Simulation summary

Q: What does optB86b-vdW give for In<sub>3</sub>Al<sub>2</sub>N<sub>2</sub>P<sub>3</sub> (No. 160)?
A: The cell volume (hexagonal axes) is 583.7 Å³ and the number of formula units Z is 3.

Task: estimate the r²SCAN result for Zr<sub>6</sub>MnSn<sub>2</sub> (No. 189).
Answer: volume of the conventional unit cell 193.4 Å³, number of atoms in the cell 9 and volume per atom 21.49 Å³

Q: What does HSE give for In<sub>5</sub>AlGa<sub>2</sub>PAs<sub>7</sub> (No. 6)?
A: The unit cell volume is 414.3 Å³ and the number of formula units Z is 1.

Q: What does GGA-PBEsol give for Hf<sub>2</sub>WTiO<sub>8</sub> (No. 35)?
A: The conventional cell volume is 279.7 Å³, the number of atoms in the cell is 24 and the volume per atom is 11.65 Å³.

Task: estimate the r²SCAN result for SrFeTa<sub>2</sub>N<sub>4</sub> (No. 63).
Answer: unit cell volume 373.8 Å³, number of formula units Z 4 and volume per atom 11.68 Å³

Q: What does r²SCAN+rVV10 give for Tl<sub>2</sub>PdAs<sub>4</sub>Se<sub>8</sub> (No. 2)?
A: The unit cell volume is 400.8 Å³ and the number of atoms in the cell is 15.

Task: estimate the r²SCAN+D3(BJ)-ATM result for K2CdGeO4 (I-4).
Answer: cell volume (16 atoms) 261.1 Å³ and volume per atom 16.32 Å³

Task: estimate the MACE-MPA-0 (machine-learned potential) result for PdCo<sub>4</sub>Si<sub>10</sub> (No. 139).
Answer: unit-cell volume (30 atoms) 406.2 Å³

Q: What does HSE give for PtSnO (No. 29)?
A: The unit-cell volume is 192.1 Å³ and the number of formula units Z is 4.

Q: What does r²SCAN give for Lu<sub>4</sub>Nb<sub>3</sub>O<sub>12</sub>(AsO<sub>4</sub>) (No. 1)?
A: The conventional cell volume is 281.5 Å³, the number of formula units Z is 1 and the volume per atom is 11.73 Å³.

Q: What does r²SCAN give for Fe6GeSi (P4/mmm)?
A: The volume of the unit cell is 95.76 Å³ and the number of formula units Z is 1.

Q: What does SevenNet-l3i5 (machine-learned potential) give for VRuO<sub>3</sub> (No. 155) (remark: doubtful: it relaxed to a cell whose proportions differ from the given one's by over 8%)?
A: The unit cell volume (hexagonal axes) is 325.8 Å³ and the number of formula units Z is 6.

Task: estimate the HSEsol result for Cs<sub>2</sub>Ag<sub>2</sub>ZrS<sub>4</sub> (No. 21).
Answer: cell volume V (18 atoms) 511.6 Å³ and volume per atom 28.42 Å³

Q: What does r²SCAN give for MgZr5N6 (C2/m)?
A: The cell volume V is 283.2 Å³ and the number of formula units Z is 2.

Task: estimate the r²SCAN+rVV10 result for Mg<sub>2</sub>TeS (No. 160).
Answer: unit-cell volume (hexagonal axes) 331.0 Å³, number of formula units Z 3 and volume per atom 27.58 Å³

Q: What does HSE give for Rb<sub>2</sub>SnZn<sub>2</sub>Te<sub>4</sub> (No. 12)?
A: The volume of the conventional unit cell is 626.6 Å³, the number of atoms in the cell is 18 and the volume per atom is 34.81 Å³.

Q: What does B1WC give for Sb<sub>2</sub>Te<sub>3</sub> (diantimony tritelluride) (No. 167)?
A: The conventional cell volume (hexagonal axes, Z = 6) is 1029 Å³ and the volume per atom is 34.30 Å³.

Q: What does rVV10 give for Ti2CO2 (I4/mmm)?
A: The cell volume V is 128.6 Å³ and the number of formula units Z is 2.

Task: estimate the MACE-MPA-0 (machine-learned potential) result for CdSn2ZnO4 (Pm).
Answer: unit cell volume (8 atoms) 128.3 Å³

Q: What does r²SCAN+U give for KTiO<sub>2</sub> (No. 166)?
A: The cell volume V (hexagonal axes, 12 atoms) is 155.4 Å³.

Q: What does vdW-DF3-opt1 give for BaCaSb (P4/nmm)?
A: The conventional cell volume (Z = 2) is 213.7 Å³.

Task: estimate the TM result for Cd<sub>3</sub>SSe<sub>2</sub> (No. 8).
Answer: cell volume (12 atoms) 328.3 Å³

Q: What does GGA-PBEsol give for YMnRuP<sub>2</sub> (No. 119)?
A: The volume of the unit cell (10 atoms) is 146.4 Å³.

Task: estimate the optB88-vdW result for Y<sub>2</sub>H<sub>2</sub>SeS<sub>3</sub> (No. 6).
Answer: volume of the conventional unit cell 173.9 Å³ and number of formula units Z 1